First-principles data

crystal & space group & method & result \\
\hline
Mg5CdS6 & Cm & PBEsol & unit-cell volume (24 atoms) 549.4 Å³; volume per atom 22.89 Å³ \\
Fe2RhPt & I4/mmm, tetragonal & r2SCAN & unit cell volume 108.2 Å³; number of formula units Z 2 \\
ordered In0.5Ga0.5Sb & R3m, rhombohedral & PBEsol & cell volume V (hexagonal axes, 24 atoms) 757.9 Å³ \\
La2Rh3Ni2B4 & Fmmm, orthorhombic & PBE & unit cell volume 609.0 Å³; number of atoms in the cell 44 \\